Simulation summary

DFT-PBEsol run on CSi2 [C2/m, monoclinic] finished: volume of the conventional unit cell (Z = 4) = 157.9 Å³, volume per atom = 13.16 Å³
HSE06+D3 run on W2TiO7 [C2/c, monoclinic] finished: unit cell volume = 440.8 Å³, number of atoms in the cell = 40
r2SCAN+rVV10 run on BiSc2O5 [Pc] finished: conventional cell volume (64 atoms) = 809.6 Å³, volume per atom = 12.65 Å³
DFT-PBEsol run on Gd2SCl4 [C2/c, monoclinic] finished: conventional cell volume = 640.3 Å³, number of formula units Z = 4, volume per atom = 22.87 Å³
PET-MAD-S 1.6 (machine-learned potential) run on cubic magnesium stannide finished: unit cell volume (12 atoms) = 307.7 Å³
DFT-PBEsol run on Ba3Ga2O6 [R-3c] finished: cell volume (hexagonal axes) = 1155 Å³, number of formula units Z = 6
vdW-DF-C09 run on zinc-blende gallium(III) phosphide [F-43m, cubic] finished: cell volume = 165.8 Å³, number of formula units Z = 4, volume per atom = 20.73 Å³
DFT-PBEsol run on AlHfC2 [P4/mmm, tetragonal] finished: unit-cell volume (Z = 1) = 44.98 Å³
HSE06+D3 run on GeF4 [C2/c] (remark: doubtful: two programs disagree under rev-vdW-DF2) finished: cell volume V (20 atoms) = 313.5 Å³
DFT-PBE run on In2Ag2SSe3 [C2, monoclinic] finished: unit cell volume (16 atoms) = 458.7 Å³
DFT-HSE06 run on MoCaBa2O6 [Fm-3m, cubic] finished: cell volume = 586.8 Å³, number of atoms in the cell = 40
DFT (LDA) run on Cu2ZnSnSe4 [I-42m] finished: conventional cell volume (Z = 2) = 354.4 Å³, volume per atom = 22.15 Å³